Formula  Symmetry  Case  Functional  Surface energy γ [J m-2]
spinel Al₂MgS₄ (100) surface  -  -  r2SCAN meta-GGA  0.5
Th3P4-type La₃Se₄ (110) surface  -  terminated by half a layer of Se over La  r2SCAN+rVV10  1.0
CTe₂ (021) surface  Cmce, orthorhombic  -  r2SCAN+rVV10  0.2
Au₂Ba₈P (100) surface  C2/m, monoclinic  13.2 Å thick layer  PET-OMAD-S (machine-learned potential)  0.1